{"compound": "Mn1 P1 S3", "space_group": "P-31m", "method": "HSE06", "high-frequency dielectric constant": 5.41, "refractive index": 2.33, "n_max − n_min": 0.464, "below-gap reflectance": 0.159, "electronic polarizability volume [Å³ per formula unit]": 14.5}
{"compound": "quartz-type BPO4", "space_group": "P3121", "method": "r²SCAN", "energy above the hull (EAH) [meV atom⁻¹]": 27, "cohesive energy Ec [eV atom⁻¹]": 5.94, "density ρ [g/cm3]": 3.05, "experimental value": "density = 3.069 g/cm³ (quartz type, X-ray density)"}
{"compound": "Na2 O7 Os1", "space_group": "P21", "method": "r²SCAN", "conduction-band density-of-states effective mass [m_e]": 5.0, "effective density of states in the conduction band at 300 K [cm^-3]": 2.8e+20, "energy offset of the next same-spin conduction band [eV]": 0.00, "energy offset to the CBM of the other spin channel [eV]": 0.18, "hole mass [m_e]": 20, "m*_DOS,h [m_e]": 20}
{"compound": "Cd2 Hg2 Te5 Zn1", "space_group": "I-4m2", "method": "r2SCAN shifted to the HSE06 gap + spin-orbit coupling", "long-wavelength refractive index": 3.09, "high-frequency dielectric constant": 9.58, "RI at 589 nm": 3.30, "birefringence Δn at long wavelengths": 0.040, "birefringence Δn at 589 nm": 0.156, "photon energy at which the direct absorption coefficient reaches 1 μm⁻¹ [eV]": 0.63}
{"compound": "FePd8Ga2", "space_group": "C2/m", "method": "r²SCAN", "iron electric field gradient (Vzz) [×10²¹ V/m²]": -4.96, "asymmetry parameter of the electric field gradient at Fe": 0.49, "gallium electric field gradient (Vzz) [×10²¹ V/m²]": -3.47, "asymmetry parameter of the electric field gradient at Ga": 0.98, "magnitude of the Ga quadrupole coupling constant [MHz]": 14.3, "highest NQR transition frequency for Ga [MHz]": 8.24}
{"compound": "a-(ZrO2)0.802(La2O3)0.15(Ta2O5)0.048", "method": "r2SCAN+rVV10", "remark": "a learned potential made the glass; this method failed its lab check; its conductivities tend to be low", "Allen-Feldman thermal conductivity at 100 K [W/m·K]": 0.444, "Allen-Feldman thermal conductivity at 150 K [W/m·K]": 0.622, "Allen-Feldman thermal conductivity at 200 K [W/m·K]": 0.748, "Allen-Feldman thermal conductivity at 250 K [W/m·K]": 0.835, "Allen-Feldman thermal conductivity at 400 K [W/m·K]": 0.967, "Allen-Feldman thermal conductivity at 500 K [W/m·K]": 1.01}
{"compound": "Ga5 Mg1 Ru6", "space_group": "Immm", "method": "r²SCAN", "DOS at EF [per eV per atom]": 0.79}
{"compound": "Mn2 Rh3 Ti1", "space_group": "Cmmm", "method": "r²SCAN", "Ti 3d orbital occupancy per atom": 2.7, "occupied Ti 3d band center relative to the Fermi level [eV]": -2.81, "Mn 3d orbital occupancy per atom": 5.5, "occupied Mn 3d band center relative to the Fermi level [eV]": -2.75, "Rh 4d orbital occupancy per atom": 8.4, "occupied Rh 4d band center relative to the Fermi level [eV]": -2.86}
{"compound": "Bi6 Fe1 Nb3 O18", "space_group": "P1", "method": "r2SCAN+U", "magnetization M [μ_B/atom]": 0.00}
{"compound": "V6RhGa", "space_group": "Pm-3", "method": "GGA-PBEsol", "wavenumber of the lowest-lying optical phonon at the Brillouin zone centre (negative if imaginary) [cm-1]": 148.4, "λe-ph": 0.971, "electron mean free path at 300 K [nm]": 1.522}
{"compound": "Cu1 La1 Y2", "space_group": "P4mm", "method": "r²SCAN", "formation energy from the elements [eV atom⁻¹]": -0.04}
{"compound": "Cu6SnWS8", "space_group": "F-43m", "system": "Mg on Cu's site, in the growth that favours it most", "method": "r2SCAN with HSE06 band edges", "remark": "further charges may be stable", "midgap formation energy [eV]": 1.01}
{"compound": "Hf2 Nb2 S10 Zr1", "space_group": "P3m1", "system": "Ta substituting for Nb (Ta_{Nb}) (site 1 of 2), 1 out of 6", "method": "r2SCAN+D3(BJ)", "substitution energy E_sub [eV]": -0.06}
{"compound": "La2 P1 Sb1", "space_group": "P4/mmm", "method": "r2SCAN+rVV10", "occupied Sb 5p band center relative to the Fermi level [eV]": -1.71, "P 3p orbital occupancy per atom": 4.0, "occupied P 3p band center relative to the Fermi level [eV]": -1.46}
{"compound": "Dy1 K3 Se6 Tb2", "space_group": "C2/m", "method": "r2SCAN+rVV10", "remark": "4f levels left out", "energy above the hull (EAH) [meV atom⁻¹]": 0.0, "density ρ [g/cm3]": 5.19}
{"compound": "La1 Y3", "space_group": "P63/mmc", "method": "r²SCAN", "unscreened Drude plasma frequency ħω_p [eV]": 2.45, "lowest of the three principal unscreened plasma energies [eV]": 2.16, "lowest bulk plasmon energy [eV]": 7.41, "plasmonic quality factor −ε1/ε2 at 633 nm": 0.07, "solar energy absorption of an opaque layer [%]": 42, "T_lum (film thickness 10 nm) [%]": 24}
{"compound": "ThCuPSe", "space_group": "P3m1", "method": "r²SCAN", "volume [Å³/atom]": 23.3}
{"compound": "Ag1 Cu1 Pd2", "space_group": "R-3m", "method": "r²SCAN", "rigidity modulus [GPa]": 53.1, "modulus of elasticity [GPa]": 143, "lateral contraction ratio ν": 0.35, "density ρ [g/cm3]": 10.9, "bulk modulus of elasticity [GPa]": 155, "universal anisotropy": 1.1}
{"compound": "a-O60Al40", "system": "Au at an interstitial site (Au_{i}), arithmetic mean over sites", "method": "HSE06", "remark": "this method failed its lab check; a learned potential made the glass", "triple donor level (2+/3+) above Ev [eV]": 0.93, "triple donor level (2+/3+) below Ec [eV]": 4.53, "double donor level (+/2+) above Ev [eV]": 0.84, "double donor level (+/2+) below Ec [eV]": 4.63, "donor level (0/+) above Ev [eV]": 3.59, "donor level (0/+) below Ec [eV]": 1.87}
{"compound": "Co1 O12 P3 Ti1 Zn1", "space_group": "R3c", "method": "r2SCAN+U", "phosphorus electric field gradient (Vzz) [×10²¹ V/m²]": 1.84, "asymmetry parameter of the electric field gradient at P": 0.64}
{"compound": "Pd1 Rh3 Y4", "space_group": "P4/mmm", "method": "HSE06", "D(E) averaged from about 0.2 eV below to about 0.2 eV above EF [states/eV per atom]": 0.392, "Hill-averaged shear modulus GH [GPa]": 42.14, "E_Hill [GPa]": 112.1, "stiffness matrix element C11 [GPa]": 160.4, "stiffness matrix element C12 [GPa]": 91.79, "stiffness matrix element C13 [GPa]": 75.51}
{"compound": "Bi1 Zn1", "space_group": "P63/mmc", "method": "r2SCAN+rVV10", "optical reflectivity R at 450 nm [%]": 78, "optical reflectivity R at 550 nm [%]": 69, "optical reflectivity R at 633 nm [%]": 68, "optical reflectivity R at 650 nm [%]": 69}
{"compound": "LaPt2Ga3", "space_group": "Cmcm", "method": "r²SCAN", "volume [Å³/atom]": 18.8}
{"compound": "Pd1 Pt9 Zn2", "space_group": "P4/mmm", "method": "r²SCAN", "volume [Å³/atom]": 14.9}